First-principles data

orthorhombic MgZnMnO4 (space group Imma)
functional: r²SCAN+U
total spin moment: 0.00 μB/formula unit

orthorhombic Gd2NiZn3 (space group Pmc21)
functional: PBE
total magnetic moment: 0.00 μB per formula unit